First-principles data

## InSiTe3 in P-31m
vdW-DF-cx results
total spin moment per formula unit: 0.00 μB

## HoAlGe in Cmcm
rev-vdW-DF2 results
remark: 4f moments left out
total spin moment per formula unit: 0.00 μB

## MoNb2Zn6 in P63/mmc
DFT (r2SCAN) results
total spin moment per formula unit: 0.00 μB

## S8Sb2Zr3 in R-3m
HSE06+D3 results
total spin moment per formula unit: 0.00 μB

## BeBr2 in P42/nmc
rev-vdW-DF2 results
total spin moment per formula unit: 0.00 μB

## SrCaMg2Co2Ga4 in P4/mmm
DFT-PBEsol results
remark: another spin order may be lower
total spin moment per formula unit: 0.58 μB

## AlCoIrZr in F-43m
rev-vdW-DF2 results
remark: other calculations of this phase find no net moment
total spin moment per formula unit: 1.02 μB

## CrCuIn2S4 in Amm2
DFT-PBEsol results
remark: another spin order may be lower
total spin moment per formula unit: 4.70 μB

## Ge2P3Sb in Pnma
DFT (r2SCAN) results
total spin moment per formula unit: 0.00 μB

## Co3FeNi3 in P63/m
DFT-PBEsol results
total spin moment per formula unit: 9.35 μB

## B4RuU in Cmmm
DFT-PBE results
total spin moment per formula unit: 0.00 μB

## Ga3SbTi2V10 in Pmmm
DFT (r2SCAN) results
total spin moment per formula unit: 0.00 μB

## AlI3 in C2/m
DFT (r2SCAN) results
total spin moment per formula unit: 0.00 μB

## K2Se2Te in Cmc21
r²SCAN+rVV10 results
total spin moment per formula unit: 0.00 μB

## MoVTe4 in P-6m2
DFT (LDA) results
total spin moment per formula unit: 0.78 μB

## Y2CoNi in P4/mmm
r²SCAN+SOC results
remark: another spin order may be lower
total spin moment per formula unit: 0.74 μB